Calculated properties

compound, space group, case, functional, lattice thermal conductivity κ_L of an individual 100 nm crystallite along the a axis [W/m-K], intragrain lattice thermal conductivity along b for a grain size of 100 nm [W/m-K], phonon thermal conductivity in the c direction inside one 100 nm grain [W/m-K]
triclinic Co2B2O5 (cobalt pyroborate), "P-1, #2", at 300 kelvin, r²SCAN+U, 4.7, 3.7, 3.6
monoclinic AuPS2, "Pm, #6", at 300 kelvin, r²SCAN+rVV10, 7.4, 14, 1.7